With r2SCAN, we obtain for orthorhombic Hf3Rh4Cu [Pmmm] an ω_p of 4.18 eV, an rms band velocity at the Fermi level of 6.20 ×10⁵ m/s, a ρλ of 17.9 ×10⁻¹⁶ Ω m², a minimum unscreened plasma frequency of 3.36 eV, a largest principal plasma frequency of 5.37 eV and a product of bulk resistivity and mean free path (ρ_0λ) along the optimal axis of 10.8 ×10⁻¹⁶ Ω m². With r2SCAN, we obtain for hexagonal Sc6PdSi2 [P-62m] an ω_p of 2.04 eV, an rms band velocity at the Fermi level of 2.39 ×10⁵ m/s, a ρλ of 33.3 ×10⁻¹⁶ Ω m², a minimum unscreened plasma frequency of 1.14 eV, a largest principal plasma frequency of 3.13 eV and a product of bulk resistivity and mean free path (ρ_0λ) along the optimal axis of 15.7 ×10⁻¹⁶ Ω m².